Simulation summary

## Na2DyWO4(PO4) (Ibca)
r²SCAN results
electron mass (along a): 1.8 m_e
electron mass (along b): 4.9 m_e
electron mass (along c): 13 m_e

## NiC8H12S4 (#2)
r2SCAN+rVV10 results
electron mass (at 7° from [01−1]): 1.1 m_e
electron mass (at 17° from the normal to the bc plane): 5.2 m_e
electron mass (at 19° from [011]): 7.0 m_e

## KPbTiCl6 (#9)
r2SCAN+U+rVV10 results
electron mass (along b): 11 m_e
electron mass (along a): 17 m_e
electron mass (along c): 37 m_e

## bismuth orthoniobate (BiNbO4) (#15)
r²SCAN results
electron mass (along c): 0.35 m_e
electron mass (along b): 0.54 m_e
electron mass (normal to the bc plane): 24 m_e

## BaSb2B2O7 (R32)
r²SCAN results
electron mass (in the ab plane): 0.46 m_e

## SnW(PO4)2 (C2/m)
r2SCAN+U results
electron mass (normal to the bc plane): 13 m_e
electron mass (along b): 30 m_e

## C13H16O4S (#4)
r2SCAN+rVV10 results
electron mass (at 18° from the normal to the bc plane): 3.6 m_e
electron mass (along b): 8.3 m_e
electron mass (at 18° from c): 13 m_e

## RaMgS2 (#59)
r2SCAN+rVV10 results
electron mass (along a): 0.33 m_e
electron mass (along b): 0.47 m_e
electron mass (along c): 0.80 m_e

## Na2NiSi4O10 (#2)
r2SCAN+U results
electron mass (at 5° from [110]): 2.5 m_e
electron mass (at 10° from [1−10]): 10 m_e
electron mass (normal to the ab plane): 20 m_e

## La2ScTiS6 (#14)
r²SCAN results
electron mass (at 11° from the normal to the ab plane): 1.8 m_e
electron mass (along b): 3.0 m_e
electron mass (at 11° from a): 3.9 m_e

## C12H10N2O3 (#2)
r2SCAN+rVV10 results
electron mass (at 3° from b): 2.8 m_e
electron mass (at 17° from [10−1]): 17 m_e
electron mass (at 21° from the normal to the bc plane): 30 m_e

## Cu3InTiS4 (#11)
r²SCAN results
electron mass (at 9° from a): 1.2 m_e
electron mass (along b): 1.2 m_e
electron mass (at 9° from the normal to the ab plane): 4.7 m_e